Calculated properties

Calculations on the C2H5CuINS (11-20) surface (P31c, #159) (Cu termination above Cu and I and, on the other side, H termination above 2 H) with r²SCAN+rVV10 yield an averaged surface energy E_surf of 0.26 J m⁻², a height of occupied surface states above the valence-band maximum (VBM) of 0.37 eV and a mean tensile surface stress averaged over in-plane directions of 0.0 N/m.
With r2SCAN, we obtain for LaPt2Au3 (Imm2) (remark: metallic, and in good metals electrons carry most of the heat) a ratio of bulk modulus to shear modulus of 3.03, a vl of 3.65 km s⁻¹, a vt of 1.75 km s⁻¹, an average sound velocity of 1.96 km s⁻¹, a Debye characteristic temperature of 218 K and a glass limit of κ_lat of 0.55 W/m·K.
With r2SCAN, we obtain for Y6C2OSe3 (C2/m, #12) an ωp of 3.42 eV, an RMS Fermi velocity of 5.23 ×10⁵ m/s, a bulk resistivity × electron mean free path of 22.9 ×10⁻¹⁶ Ω m², a smallest principal plasma frequency of 2.73 eV, a maximum plasma frequency of 3.95 eV and a resistivity scaling figure of merit ρλ for the best axis of 17.9 ×10⁻¹⁶ Ω m².
Calculations on V2Ru2Pt3Au (Fmmm, #69) with PBEsol yield a Poisson's ratio (Hill) of 0.279, a vL (polycrystal) of 5.416 km s⁻¹, a transverse elastic wave velocity in the polycrystal of 2.997 km s⁻¹ and a ΘD (elastic) of 410.6 K.